First-principles data

When an interstitial copper atom (Cu_{i}) in palladium thiophosphate (P-3m1) is calculated with r²SCAN+rVV10 with HSE06 band edges, the emission width at 300 K (hole capture at charge 0) is 0.19 eV.

When Y on Sr's site in SrSeO4 (P21/c) is calculated with r²SCAN with HSE06 band edges, the emission width at 300 K (hole capture at charge -1) is 0.74 eV.

We ran r²SCAN+rVV10 with HSE06 band edges on a substitutional fluorine impurity at the selenium site (F_{Se}) in MoSe4W (P-6m2) (2g site at (0, 0, 0.37)) and found that its emission width at 300 K (electron capture at charge +1) is 0.30 eV.

When N on O's site in Ba2DySbO6 (Fm-3m) is calculated with r²SCAN with HSE06 band edges, the emission width at 300 K (electron capture at charge 0) is 0.63 eV.

We ran r²SCAN with HSE06 band edges on S vacancy in BaCuScS3 (Cmcm) (site 8f at 0 0.37 0.55) (remark: further charges may be stable) and found that its emission width at 300 K (hole capture at charge +1) is 0.43 eV.

We ran hybrid DFT (HSE06) on a substitutional oxygen impurity at the antimony site (O_{Sb}) in Al8As7Sb (F-43m) and found that its emission width at 300 K (hole capture at charge 0) is 0.39 eV.

We ran r²SCAN with HSE06 band edges on interstitial W in zinc-blende GaAs (F-43m) and found that its emission width at 300 K (hole capture at charge 0) is 0.23 eV.

When a vacant tin site (Va_{Sn}) in GeO4Sn (I4_1md) is calculated with r²SCAN with HSE06 band edges, the emission width at 300 K (electron capture at charge +1) is 0.56 eV.

When an antimony interstitial (Sb_{i}) in Cl8CsH2Sb (P-1) is calculated with r²SCAN+rVV10 with HSE06 band edges (remark: further charges may be stable), the emission width at 300 K (hole capture at charge 0) is 0.47 eV.

When a substitutional zirconium impurity at the lutetium site (Zr_{Lu}) in monoclinic fergusonite lutetium orthoniobate is calculated with r²SCAN with HSE06 band edges (remark: further charges may be stable), the emission width at 300 K (hole capture at charge 0) is 0.64 eV.

We ran DD-RSH-CAM on a phosphorus-on-indium antisite defect (P_{In}) in AlInP2 (P-4m2) and found that its emission width at 300 K (electron capture at charge +2) is 0.29 eV.

We ran hybrid DFT (HSE06) on a substitutional iron impurity at the zirconium site (Fe_{Zr}) in t-zirconium oxide and found that its emission width at 300 K (hole capture at charge -2) is 0.68 eV.

We ran hybrid DFT (HSE06) on a substitutional chlorine impurity at the oxygen site (Cl_{O}) in Ba3Lu4O9 (R3) (Wyckoff site 9b, x = 0.11, y = 0.76, z = 0.47) (remark: further charges may be stable) and found that its emission width at 300 K (hole capture at charge 0) is 0.53 eV.

When a substitutional fluorine impurity at the oxygen site (F_{O}) in Lu2O6W (P2/c) (4g site at (0.01, 0.14, 0.89)) is calculated with r²SCAN with HSE06 band edges (remark: further charges may be stable), the emission width at 300 K (hole capture at charge 0) is 0.64 eV.

When Tm on Na's site in CsNaTe (P4/nmm) is calculated with r²SCAN+rVV10 with HSE06 band edges (remark: further charges may be stable), the emission width at 300 K (hole capture at charge +1) is 0.31 eV.

We ran r²SCAN with HSE06 band edges on a substitutional magnesium impurity at the lanthanum site (Mg_{La}) in LaCOB (Cm) and found that its emission width at 300 K (electron capture at charge 0) is 0.83 eV.